SrCuP (P63/mmc), (10-12) surface, ending in CuP over 2 Sr by r2SCAN → direction-averaged surface stress (tensile positive) 0.1 N/m
NbCr3 (Immm), on the lattice of VCr3 by r2SCAN → lowest Γ-point phonon frequency excluding acoustic modes (imaginary reported as negative) 231.7 cm-1
Cd3S2Se (Immm), at 1 GPa by LDA → average DOS within approximately ±0.2 eV of the Fermi level 0.198 states/eV per atom
GdPdBi (F-43m) by r2SCAN+rVV10 (remark: may be too low, without LO-TO splitting) → high-frequency edge of the phonon DOS 146 cm-1
Ca4RhGa (C2/c) by r2SCAN → avg. Bader vol. (Ca) 18.2 Å3, avg. Bader vol. (Rh) 38.7 Å3, avg. Bader vol. (Ga) 60.2 Å3
ordered Ba0.25Sr0.75Te (Pm-3m) by r2SCAN+rVV10 → electron effective mass for density of states calculations 0.93 m_0, 300 K effective density of conduction-band states N_C 2.3e+19 per cm³, energy separation to the next conduction band 0.00 eV, hole effective mass 0.64 m_0, valence band DOS mass 1.4 m_0, hole effective density of states (Nv) at room temperature 4.2e+19 per cm³
InGaZnO4 (P2/m), Zn on Ga's site next to a vacancy of In, an ordered alloy by r2SCAN (remark: Zn_Ga–v_In(-4) can rearrange into a lower defect; Zn_Ga–v_In(-4) may not be converged; Zn_Ga–v_In can rearrange into a lower defect) → association energy for (Zn(Ga)–V(In))′′′′ formed from Zn(Ga)′ + V(In)′′′ (positive = bound) -0.95 eV
V6Zn (R-3) by r2SCAN → total magnetic moment per atom 0.00 μB/atom
tetragonal TaMoN(001) on top of cubic ErNiSb(100) by r2SCAN+rVV10 → minimum interfacial distance 1.82 Å, interface dipole barrier -0.824 eV
orthorhombic lanthanum scandate by r2SCAN+U ΔSCF, scaled to measurement → Ce³⁺ 4f→5d_1 excitation energy 3.90 eV, emission energy E_em of the 5d → 4f transition of Ce³⁺ 3.37 eV
VMnIrNi (Pmmm), +1% uniaxial strain along [100] by WC (remark: doubtful) → average DOS within approximately ±0.2 eV of the Fermi level 0.946 states/eV per atom, mean Fermi velocity ⟨v_F⟩ 2.909 10⁵ m/s, spin polarization ratio near the Fermi energy -1.35 %, largest atomic spin magnetic moment 2.458 μ_B
L10 VRh by r2SCAN → total magnetic moment per atom 0.00 μB/atom